formula, system, method, outward relaxation of surface O atoms relative to the slab center [Å]
(010)-oriented wolframite-type InNbO4 surface, "terminated by 2 O, with In beneath", r2SCAN meta-GGA, 0.02